DFT results

CuKSe (P6_3/mmc) by r2SCAN meta-GGA → total spin moment 0.00 μB per formula unit
Li3NiGa2 (Imm2) by r2SCAN meta-GGA → total spin moment 0.00 μB per formula unit
La4Ba3O9 (R3) by r2SCAN meta-GGA → total spin moment 0.00 μB per formula unit
Sr5BaO6 (P4/mmm) by r2SCAN meta-GGA → total spin moment 0.00 μB per formula unit
full-Heusler SnMnPd2 by r²SCAN+rVV10 → total spin moment 4.37 μB per formula unit
Am2ZnRaS5 (I4/mcm) by r2SCAN meta-GGA → total spin moment 12.00 μB per formula unit
Ba3ZrRu2O9 (P63/mmc) by r2SCAN meta-GGA (remark: the magnetic order is undecided) → total spin moment 2.01 μB per formula unit
θ-Al13Fe4 (C2/m) by optB86b-vdW → total spin moment 0.00 μB per formula unit
Fe4UB (P6/mmm) by DFT (PBEsol) (remark: doubtful; another spin order may be lower) → total spin moment 2.49 μB per formula unit
rhombohedral nickel(II) selenide by r2SCAN meta-GGA → total spin moment 0.00 μB per formula unit
Ba4O3Cl2 (P-3m1) by r2SCAN meta-GGA → total spin moment 0.00 μB per formula unit
thorium monotelluride (Pnma) by DFT (PBE) → total spin moment 0.00 μB per formula unit
CaV6Tc4O24 (R-3) by HSE06 hybrid DFT → total spin moment 0.00 μB per formula unit
AgCuCo2O4 (R-3m) by r²SCAN+U → total spin moment 0.00 μB per formula unit
FePd2F8 (C2/m) by r²SCAN+U → total spin moment 0.00 μB per formula unit
FeCuO (P4/nmm) by optPBE-vdW (remark: not the ground state) → total spin moment 3.00 μB per formula unit